DFT results

diarsenic tritelluride (space group I2₁3) by r2SCAN meta-GGA → unit-cell volume 1144 Å³, number of atoms in the cell 20
NaCs₂Sb (space group Fm3̄m) by r2SCAN+rVV10 → unit-cell volume 729.1 Å³, number of formula units Z 4
Pb₂CoMnY₂ (space group P4̄m2) by PET-OMat-S (machine-learned potential) → volume of the unit cell 139.6 Å³, number of atoms in the cell 6
CdMgLi₂N₂ (space group R3m) by BEEF-vdW → unit cell volume (hexagonal axes) 212.4 Å³, number of atoms in the cell 18
Sn₆AuPd (space group R3̄) by HSE06 hybrid DFT → cell volume (hexagonal axes) 591.8 Å³, number of formula units Z 3, volume per atom 24.66 Å³
InMgBa₆ (space group I4/mmm) by r2SCAN meta-GGA → cell volume V 861.8 Å³, number of formula units Z 2, volume per atom 53.86 Å³
alpha-beryllium dihydride by rVV10 → unit cell volume (36 atoms) 284.4 Å³
SnSiO4 (space group C2) by SevenNet-l3i5 (machine-learned potential) → cell volume (24 atoms) 444.6 Å³
MgB2F8 (space group C2/m) by rVV10 → unit cell volume (Z = 2) 255.0 Å³
Al₃Zn₂AuY₃ (space group P6̄2m) by r2SCAN meta-GGA → unit-cell volume (Z = 1) 182.6 Å³, volume per atom 20.29 Å³
Ca₄Li₄Si₂S₅ (space group P3̄m1) by r2SCAN meta-GGA → unit cell volume (15 atoms) 297.8 Å³
rhombohedral gallium(III) fluoride by DFT (PBE) → unit cell volume (hexagonal axes, Z = 6) 300.1 Å³
SnZn₂MgPN₅ (space group P2₁) by r2SCAN+rVV10 → unit cell volume (Z = 2) 232.6 Å³
Zn₃Hg₂SeTe₄ (space group R3m) by r2SCAN meta-GGA → cell volume V (hexagonal axes) 900.7 Å³, number of formula units Z 3
Cs₃H₂F (space group Immm) by r2SCAN meta-GGA → cell volume V (Z = 2) 362.3 Å³
fluorite titanium(IV) oxide by GFN1-xTB (tight binding) → cell volume 108.6 Å³, number of atoms in the cell 12
disodium telluride (space group P4/nmm) by r2SCAN meta-GGA → unit-cell volume (6 atoms) 178.3 Å³, volume per atom 29.72 Å³
BiTlMg (space group P4/nmm) by r2SCAN+rVV10 → cell volume 182.3 Å³, number of formula units Z 2
IrRh₂Cr (space group Amm2) by r2SCAN meta-GGA → conventional cell volume 217.1 Å³, number of formula units Z 4
L10 NiCo by r2SCAN meta-GGA → volume of the conventional unit cell 21.26 Å³, number of formula units Z 1
SrP8 (space group P-1) by r2SCAN meta-GGA → cell volume 386.5 Å³, number of atoms in the cell 18
CoNa₅SO₂ (space group P4/mmm) by CHGNet 0.3.0 (machine-learned potential) → volume of the conventional unit cell (Z = 1) 171.2 Å³, volume per atom 19.02 Å³
NiLa₂ (space group I4/mcm) by DFT (PBEsol) → unit cell volume 303.4 Å³, number of formula units Z 4
In₂BaAs₂ (space group P2/m) by r2SCAN meta-GGA → unit cell volume 601.6 Å³, number of formula units Z 4, volume per atom 30.08 Å³